Within r²SCAN, Mn4WN5 (I-4) is found to have a density of states at the Fermi energy of 0.34 per eV per atom.
CaFeO$_3$ (calcium ferrate(IV)) (Pnma, #62) was studied in r2SCAN+U, where its density of states at the Fermi energy equals 0.059 per eV per atom.
Within r²SCAN, Ge1 Mo1 Si1 (P4/nmm, #129) is found to have a density of states at the Fermi energy of 0.11 per eV per atom.
Al1 Co4 Mn1 (Cmmm, #65) was studied in r²SCAN, where its density of states at the Fermi energy equals 0.47 per eV per atom.
Mn1 Os3 (P6$_3$/mmc, #194) was studied in r²SCAN, where its density of states at the Fermi energy equals 0.57 per eV per atom.